Computed values

r2SCAN+rVV10 run on Sn2SeCl2 (R-3m) finished: unit cell volume (hexagonal axes, 15 atoms) = 427.2 Å³, volume per atom = 28.48 Å³
r2SCAN run on Ti8CoAg3 (P4/mmm) finished: unit cell volume (12 atoms) = 197.2 Å³
r2SCAN+rVV10 run on chromium aluminum carbide MAX phase finished: unit cell volume (Z = 2) = 89.44 Å³
r2SCAN run on In5CN4 (I4/m) finished: unit cell volume (Z = 2) = 258.1 Å³